According to HSE06, the (V_Si–As_Si) defect complex in 4H-SiC (remark: As_Si–v_Si can rearrange into a lower defect; another spin is within 0.1 eV) has a net spin moment (charge -1) of 2 μB.